compound  symmetry  case  method  remark  electronic heat capacity coefficient γ [mJ/(mol K²)]
RhPt2Zn  C2/m, #12  -  PBEsol+DMFT  -  7.520
ErNiC2  Amm2, #38  (010) slab, 4.5 Å thick layer  PBEsol+DMFT  -  6.588
Zr4HfTaMo2C8  C2/m  -2% biaxial strain in the (001) plane  PBEsol+DMFT  -  12.94
distrontium cuprate (Sr2CuO3)  Immm, #71  -  PBEsol+DMFT  -  2.724
HfZr2TiN4  Pmm2, #25  -  PBEsol+DMFT  -  7.608
Ru3Co4Sn2  P-3m1, #164  -  PBEsol+DMFT  not the ground state  62.901
Co4RuNi  P-6m2  -  PBEsol+DMFT  -  92.28
Sc3Rh2In3  P-62m, #189  -  PBEsol+DMFT  -  16.752
NbTiN  P4/nmm  -  PBEsol+DMFT  -  3.657
VRh6In  P4/mmm  -  PBEsol+DMFT  -  23.600
YRh2B2C  I4/mmm, #139  -  PBEsol+DMFT  -  4.560
Ti2HfC  P63/mmc  -  PBEsol+DMFT  -  6.536